DFT results

| compound | space group | theory | result |
|---|---|---|---|
| rhombohedral VRbCs2F6 | R-3m | r2SCAN+U | energy above hull 0.0 meV/atom; density 4.36 g/cm³ |
| K3Tl3VBr8 | R-3m | r2SCAN+U+rVV10 | energy above hull 45 meV/atom; density 4.32 g/cm³; formation energy with spin-orbit coupling -1.337 eV/atom |